{"compound": "Ti6ZnGa2", "space_group": "C2/m", "method": "DFT (r2SCAN)", "nearest neighbours (Ti–Ga) [Å]": 2.72, "nearest neighbours (Ti–Zn) [Å]": 2.73}